Simulation summary

| Crystal | Space group | Case | Theory | Remark | Result |
|---|---|---|---|---|---|
| BaLaAu2 | P21/m | - | DFT-r2SCAN | - | electrons per atom (filled shells, Ba 5p) 5.9; band centre from the Fermi level (filled shells, Ba 5p) -14.05 eV; electrons per atom (filled shells, La 5d) 2.4; band centre from the Fermi level (filled shells, La 5d) -2.16 eV; electrons per atom (filled shells, La 4f) 0.1; band centre from the Fermi level (filled shells, La 4f) -2.40 eV |
| Ni5Pt2 | C2/c | - | DFT-r2SCAN | - | states at the Fermi level per eV per atom of its element (Ni 3d) 1.12; states at the Fermi level per eV per atom of its element (Pt 5d) 0.50 |
| NH4Be2BO3F2 | R3 | - | r2SCAN+rVV10 and r2SCAN | signs depend on the cell's orientation | piezoelectric strain coefficient (d11) 0.0 pC/N; piezoelectric strain coefficient (d14) 1.7 pC/N; piezoelectric strain coefficient (d15) -1.5 pC/N; piezoelectric strain coefficient (d22) -0.4 pC/N; piezoelectric strain coefficient (d31) -0.1 pC/N; piezoelectric strain coefficient (d33) -6.3 pC/N |
| zincblende CdTe | - | vacancy–Ag defect pair (V(Cd)–Ag(Cd)) | DFT-HSE06 | Ag_Cd–v_Cd(-3) is lower with its parts further apart; Ag_Cd–v_Cd can rearrange into a lower defect; shallow levels aren't counted | lowest stable charge -3 e |
| Sn4Au3PdLa2 | P-4m2 | - | DFT-r2SCAN | - | mean Bader charge (La) 1.62 e; mean Bader charge (Pd) -0.78 e; mean Bader charge (Au) -1.14 e; mean Bader charge (Sn) 0.25 e |
| ZnCdMg14O16 | P4/mmm | - | DFT-r2SCAN | - | electronic permittivity 3.23; ionic permittivity 8.47; refractive index 1.80; birefringence 0.016; reflectance below the gap 0.081; electronic polarisability 31.3 Å³ per formula unit |
| RuZrY | P-62m | - | DFT-r2SCAN | - | plasma frequency 2.36 eV; rms Fermi velocity 2.09 ×10⁵ m/s; resistivity times mean free path 19.8 ×10⁻¹⁶ Ω m²; lowest plasma frequency 2.18 eV; highest plasma frequency 2.70 eV; resistivity times mean free path along best axis 15.8 ×10⁻¹⁶ Ω m² |
| FrCmSe2 | R-3m | - | r2SCAN+rVV10 | - | electron density of states mass 0.87 m_e; effective density of conduction states at 300 K 2e+19 per cm³; distance to the next conduction band of its spin 0.30 eV; hole mass 0.91 m_e; hole density of states mass 1.5 m_e; effective density of valence states at 300 K 4.8e+19 per cm³ |
| Sn2ClF3 | P213 | - | r2SCAN shifted to the HSE06 gap | - | onset of direct absorption at 10 per μm 4.68 eV; direct absorption at 589 nm 0.00 per μm; efficiency of an ideal solar cell 0.5 μm thick by direct absorption 0.0 % |
| copper(100) with a dititanium oxide (0001) overlayer, coincidence cell 2 | - | - | r2SCAN+rVV10 | - | work of separation 4.19 J/m²; shortest distance across 2.52 Å; contact potential 0.105 eV |
| SnSi2O6 | C2/c | (100) surface | DFT-r2SCAN | - | surface energy 1.05 J/m² |
| Zn3Pd9B | P21/c | - | DFT-r2SCAN | - | net magnetic moment 0.00 μB per atom |
| C6H8AgIN2 | P-1 | electrons | r2SCAN + SOC | - | Seebeck coefficient at 900 K (doping 1e+18 per cm³) -728 μV/K; Seebeck coefficient at 900 K (doping 1e+19 per cm³) -530 μV/K; Seebeck coefficient at 900 K (doping 1e+20 per cm³) -331 μV/K; Seebeck coefficient at 900 K (doping 1e+21 per cm³) -135 μV/K |
| Mn3B4 | Immm | - | r2SCAN0 | in its own antiferromagnetic order | net magnetic moment 0.00 μB per atom |
| PtMnCaGe2 | I-4m2 | - | DFT-r2SCAN | - | mean Bader basin volume (Ca) 13.5 Å³; mean Bader basin volume (Mn) 13.1 Å³; mean Bader basin volume (Pt) 24.2 Å³; mean Bader basin volume (Ge) 20.6 Å³ |
| Ti3ZnC | Pm-3m | (100) surface, ending in TiZn over Ti2C and, on the other side, ending in Ti2C over TiZn | DFT-r2SCAN | - | mean surface energy 2.06 J/m²; mean tensile surface stress averaged over directions 1.4 N/m |
| film of rhodium on aluminum nitride (10-10) | - | - | DFT-r2SCAN | - | interface energy 2.54 J/m² |
| SnSiGe3O9 | C2 | - | MACE-MPA-0 (machine-learned potential) | - | highest zone-centre vibration of the computed cell 864.1 cm⁻¹ |
| TiCr3Mg2S8 (01-12) | R-3m | - | DFT-r2SCAN | may be polar | surface energy 0.76 J/m² |
| ZrPu2Cs3S6 | C2/m | - | r2SCAN+rVV10 | - | formation energy -1.88 eV per atom |
| ordered GeTe0.8S0.2 | Imm2 | electron transport | r2SCAN + SOC | The undoped crystal's own electrons and holes change the coefficient by 10 μV/K or more up to 10¹⁹ per cm³ at 600 K and up to 10²⁰ at 900 K, and the second set's often at heavier doping and lower temperature too. Those values, of which some even have their sign reversed, hang on the gap, and on giving electrons and holes the same relaxation time. r2SCAN usually makes a gap too narrow. HSE06 gives these bands a gap of 0.47 eV | Seebeck coefficient at 600 K (doping 1e+18 per cm³) 82 μV/K; Seebeck coefficient at 600 K (doping 1e+19 per cm³) -298 μV/K; Seebeck coefficient at 600 K (doping 1e+20 per cm³) -225 μV/K; Seebeck coefficient at 600 K (doping 1e+21 per cm³) -108 μV/K |
| FeOsRhGe | F-43m | - | DFT (LDA) | doubtful: it includes the strain energy of another functional's geometry | formation energy 0.02 eV per atom |
| Ga2Ag2TeS3 | C2 | - | DFT-r2SCAN | - | energy above hull 25 meV/atom; cohesive energy 3.35 eV/atom; density 5.10 g/cm³; formation energy with spin-orbit coupling -0.532 eV/atom |
| SnCuScS3 | P21/m | - | PET-OMAD-S (machine-learned potential) | - | formation energy -1.06 eV per atom |
| Rh2Se2BrCl | Cm | - | r2SCAN+rVV10 | - | hole density of states mass 2.3 m_e; effective density of valence states at 300 K 8.6e+19 per cm³; distance to the next valence band 0.30 eV |
| SrGeN2 | I-42d | - | DFT-r2SCAN | - | electron Frohlich coupling 1.05; electron polaron binding 62 meV; electron polaron mass 0.37 m_e; hole Frohlich coupling 2.37; hole polaron binding 147 meV; hole polaron mass 2.8 m_e |
| CaCo2P4O14 | P1 | - | r2SCAN+U | - | theoretical least direct gap 1.23 eV |
| C10H8O4 | P-1 | - | r2SCAN+rVV10 | - | formation energy -0.38 eV per atom |
| MgCuPtZn3 | Amm2 | - | DFT-HSE06 | - | density of states within about 0.4 eV of the Fermi level 0.311 states/eV per atom; highest zone-centre vibration of the computed cell 296.6 cm⁻¹; energy of mixing from MgPt2Zn3 and MgCu2Zn3 in the P6/mmm structure -28.38 meV/atom |
| TiLaSe3 | Pnma | - | DFT-r2SCAN | - | mean spins with what they induce (Ti) 1 μB |
| BiAgCa | F-43m | - | DFT-PBEsol | - | bulk modulus 51 GPa |
| TiMgBi2O6 | P21/c | - | r2SCAN shifted to the HSE06 gap | - | refractive index at long wavelengths 2.47; electronic permittivity 6.10; refractive index at 589 nm 2.59; birefringence at long wavelengths 0.050; birefringence at 589 nm 0.058; Abbe number 17 |